Computed values

compound, space group, system, functional, remark, result
Ru4LiGaGe2, P4/mmm, -, PBEsol+DMFT, -, largest long-lived d-shell local moment in the paramagnetic state 0.146 μ_B; largest instantaneous d-shell magnetic moment 1.460 μ_B; QP mass enhancement 1.229
InP/In0.5Ga0.5As on In0.5Ga0.5As(001), -, -, HSE06+SOC, -, conduction-band edge of In₀.₅Ga₀.₅As above that of InP -0.289 eV; valence-band edge of InP above that of In₀.₅Ga₀.₅As -0.424 eV; calculated bandgap of InP 1.39 eV; calculated bandgap of In₀.₅Ga₀.₅As 0.681 eV
MgSi₂, "R3̄m, no. 166", -, r2SCAN meta-GGA, -, reflectivity (450 nm) 43 %; reflectivity (550 nm) 41 %; reflectivity (633 nm) 36 %; reflectivity (650 nm) 36 %
Zr₂Ni₅Rh, "Pbam, no. 55", -, r2SCAN meta-GGA, -, on-site magnetic moment m_Rh 0.05 μ_B
BaPd₃Te₂, "C2/m, no. 12", -, r2SCAN meta-GGA, -, DOS(EF) 0.47 per eV per atom
film of hexagonal MoS₂(0001) on tetragonal HfO₂(101), -, -, r2SCAN+rVV10, -, ideal work of separation (W_sep) 0.37 J/m2; closest atomic contact across the interface 3.02 Å; interface dipole potential 0.01 eV
Pd₅CuZn₂, "Pbam, no. 55", -, r2SCAN meta-GGA, -, electric field gradient Vzz at Cu 0.33 ×10²¹ V/m²; EFG asymmetry parameter η at the Cu site 0.48; magnitude of e²qQ/h at the Cu site 1.77 MHz; highest nuclear quadrupole resonance frequency of copper 0.917 MHz; electric field gradient Vzz at Zn 1.13 ×10²¹ V/m²; EFG asymmetry parameter η at the Zn site 0.02
Na₃DyBi₂Se₆, "C2/m, no. 12", -, HSE06 hybrid DFT, 4f levels left out, calculated band gap 2.39 eV
YZr₂VO₈, "I4̄2m, no. 121", -, r2SCAN meta-GGA, -, theoretical density 5.32 g/cm3; ΔE vs. competing phases 60 meV per atom; cohesive energy of the solid 7.03 eV/atom
Sc₂GeSe, "R3̄m, no. 166", "+3.38% shear, axes [0001] and [11̄00]", DFT-LDA, -, frequency of the lowest Γ-point optical mode (negative values denote imaginary frequencies) 154.9 1/cm
MgBe5S2Te4, P3m1, "+3% uniaxial strain along [0001], other dimensions held", CHGNet 0.3.0+D3(BJ) (machine-learned potential), -, frequency of the lowest Γ-point optical mode (negative values denote imaginary frequencies) 26.56 1/cm
film of cubic NiAl(110) on L10 MnPt(110), -, -, r2SCAN+rVV10, -, ideal work of separation (W_sep) 3.53 J/m2; closest atomic contact across the interface 2.42 Å; work function of NiAl minus that of MnPt 0.256 eV
ZrAgAl, P-6m2, -, DFT-LDA, -, calculated band gap 0.00 eV
Co₃Cu, "P6̄m2, no. 187", +1.6% biaxial strain parallel to (0001), DFT (PBEsol), -, relative change in the (0001) interplanar spacing -1.022 %
"P63/mmc Be(0001) on F-43m ZnS(100), fit 2", -, -, r2SCAN+rVV10 with HSE06 band edges, this method failed a lab check: a barrier's change between two metals on one substrate, Ec − EF at the interface 1.61 eV; EF − Ev at the interface 1.79 eV
Rb₂ThF₆, "P6̄2m, no. 189", -, r2SCAN meta-GGA, -, electron eff. mass (ab plane) 3.7 mₑ; electron m* (∥ c) 1.6 mₑ
YCuAs₂, "I4/mmm, no. 139", -, r2SCAN meta-GGA, -, imaginary part of the interband dielectric function at 3 eV 13; imaginary part of the interband dielectric function at 5 eV 8.1
hexagonal WSe₂(0001)/palmierite-type Ba₃V₂O₈(0001), -, -, r2SCAN+rVV10 with HSE06 band edges, -, valence-band edge of WSe₂ above that of Ba₃V₂O₈ 0.701 eV; conduction-band edge of WSe₂ above that of Ba₃V₂O₈ -3.23 eV
Sc₆Rh₅, "Immm, no. 71", -, r2SCAN meta-GGA, -, product of resistivity and electron mean free path along the least favourable axis 19.6 ×10⁻¹⁶ Ω m²
La2ZnTi2O8, P-4m2, electrons, HSE06+SOC, -, peak thermoelectric power factor per relaxation time at 300 K 9.2 ×10¹⁰ W/(m K² s); peak thermoelectric power factor per relaxation time at 600 K 18 ×10¹⁰ W/(m K² s); peak thermoelectric power factor per relaxation time at 900 K 26 ×10¹⁰ W/(m K² s)
ZrV₂Fe₉, "R3̄m, no. 166", -, r2SCAN+SOC, -, magneto-crystalline anisotropy energy density K_MCA -0.30 MJ/m³; MAE -0.027 meV per magnetic atom; spin magnetization 1.17 T
NaAgF₆, "R3̄, no. 148", uniaxially strained by +1% along [11̄00], DFT-LDA, -, average volume per atom 12.3 A^3/atom
CuS₂Cl, "P2₁/c, no. 14", -, r2SCAN meta-GGA, -, r2SCAN band gap before spin-orbit correction 1.11 eV
ScTi₃Co₄Ni₄, "Cm, no. 8", -, r2SCAN meta-GGA, doubtful, formation enthalpy -0.29 eV/atom